Crystal; Symmetry; Functional; αL (directional avg., 300 K, ML potential) [10⁻⁶/K]; Mean linear thermal expansion coefficient from 300 to 1000 K predicted by a machine-learning potential [10⁻⁶/K]; Grüneisen parameter γ at 300 K (MLIP); αV KT (300 K, ML potential) [MPa/K]; MLIP-predicted coefficient of thermal expansion αa at 300 K [10⁻⁶/K]; αb (300 K, MLIP) [10⁻⁶/K]
rhombohedral Ni3CoO4; R-3m; a learned potential, quasi-harmonic to first order, on a structure that the potential relaxed and DFT didn't; 9.8; 11.3; 1.62; 5.96; 9.6; 9.6